Formula & Space group & Theory & Result \\
\hline
KRhTeO6 & P312 & r²SCAN shifted to the HSE06 gap & ordinary refractive index at 589 nm 2.14; index of refraction along c at a wavelength of 589 nm 2.12 \\
C₁₆H₂₈CuN₄O₁₄ & P1̄, triclinic & r²SCAN+rVV10 shifted to the HSE06 gap & index of refraction at 589 nm along a principal axis tilted 6° from a 1.49; RI at 589 nm (close to the ab-plane normal) 1.72; refractive index at 589 nm nearly normal to the ac plane 1.74 \\